Simulation summary

Hf<sub>3</sub>N (R-3c) / DFT (r2SCAN) / interband contribution to ε<sub>2</sub> at 3 eV 13 / interband contribution to ε<sub>2</sub> at 5 eV 6.7
Pt<sub>3</sub>Pd<sub>3</sub>V (P6<sub>3</sub>/m) / DFT (r2SCAN) / theoretical band gap with SOC 0.00 eV
3C-carborundum (F-43m), vanadium on the Si site / hybrid DFT (HSE06) (remark: further charges may be stable) / zero-phonon transition energy for hole capture by the q = 0 defect 1.16 eV / lattice reorganization energy λ (h⁺ capture, initial q = 0) 0.34 eV / average phonon energy for hole capture in charge state 0 92 meV / lower bound on the HR factor for hole capture at charge 0 3.7 / classical hole capture barrier (q = 0) 0.50 eV / emission maximum assuming radiative hole capture by a center of charge 0 0.82 eV
BeCd4Se3Te2 (Imm2), at 1 GPa / PET-OMat-S (machine-learned potential) / lowest zone-center optical phonon frequency (negative if imaginary) 26.55 cm^-1
BaIn2Ga2 (I4/mmm) / DFT (r2SCAN) / average Bader charge of Ba 1.26 e / average Bader charge of In -0.29 e / average Bader charge of Ga -0.35 e
Hg<sub>0.125</sub>Zn<sub>0.8125</sub>Mg<sub>0.0625</sub>Te/Al<sub>x</sub>Ga<sub>1−x</sub>Sb (x = 0.75) heterojunction, strained to GaSb (110) / HSE06 + spin-orbit coupling / valence band offset ΔE<sub>v</sub> (positive if lower in Al<sub>0.75</sub>Ga<sub>0.25</sub>Sb) -0.434 eV / theoretical E<sub>g</sub>(Hg<sub>0.125</sub>Zn<sub>0.8125</sub>Mg<sub>0.0625</sub>Te) 1.62 eV / theoretical E<sub>g</sub>(Al<sub>0.75</sub>Ga<sub>0.25</sub>Sb) 1.34 eV
Sr<sub>3</sub>B<sub>6</sub>O<sub>11</sub>F<sub>2</sub> (P2<sub>1</sub>), positive charge carriers (holes) / r2SCAN + spin-orbit coupling (remark: The holes are so heavy that they may hop rather than move in bands, which the calculation assumes) / thermopower S with 1e+18 carriers/cm³ at 600 K 770 μV K⁻¹ / thermopower S with 1e+19 carriers/cm³ at 600 K 571 μV K⁻¹ / thermopower S with 1e+20 carriers/cm³ at 600 K 372 μV K⁻¹ / thermopower S with 1e+21 carriers/cm³ at 600 K 165 μV K⁻¹
Zn<sub>2</sub>CuSr<sub>2</sub>Sb<sub>3</sub> (P6<sub>3</sub>/mmc), at 1.5 GPa / GAM / average volume per atom 28 Å³/atom